Calculated properties

According to PBEsol, ZrNiCuAl (P-6m2, #187) has an electrical resistivity at 300 K of 48.2 μΩ·cm.

According to PBEsol, SrAuSn (P63/mmc, #194) (lattice fixed to that of BaAuSn) (remark: doubtful) has an electrical resistivity at 300 K of 99.9 μΩ·cm.

According to r²SCAN, Hf3Rh2In3 (P-62m, #189) has an electrical resistivity at 300 K of 28.0 μΩ·cm.

At the r²SCAN level, Ti2Rh6B (Fm-3m, #225) shows an electrical resistivity at 300 K of 17.6 μΩ·cm.